Calculated properties

[GGA-PBEsol] Cd4Sb2S (No. 139): unit cell volume = 373.2 Å³, number of formula units Z = 2